TaSmNaKO5 in P4/nmm, O vacancy defect, 8j position, fractional coordinates 0.02, 0.02, 0.67, at the defect's most favourable allowed chemical potentials by r²SCAN with HSE06 band edges (remark: further charges may be stable) => ΔHf (EF = E_VBM + Eg/2) -1.17 eV
Lu3B5O12 in Pmna, interstitial H, in the growth that favours it most by r²SCAN with HSE06 band edges => ΔHf (EF = E_VBM + Eg/2) 1.17 eV
BaNO3Cl in Pnma, Dy substitutional on Ba, reservoirs: phases into which the host would decompose by r²SCAN with HSE06 band edges (remark: further charges may be stable) => ΔHf (EF = E_VBM + Eg/2) 3.04 eV
ZnMg4O5 in C2/m, N substitutional on O, Wyckoff position 4i (0.4, 0, 0.1), at the chemical potential limit that most favours the defect by r²SCAN with HSE06 band edges => ΔHf (EF = E_VBM + Eg/2) 2.60 eV